DFT results

compound	symmetry	theory	mean linear thermal expansion coefficient at 300 K [10⁻⁶/K]	mean Grüneisen parameter at 300 K	heat capacity at constant pressure at 300 K [J/(mol K)]	entropy at 298.15 K [J/(mol K)]
ordered ZnSe0.5S0.5	P-4m2, #115	DFT-PBEsol	6.911	0.805	46.44	65.56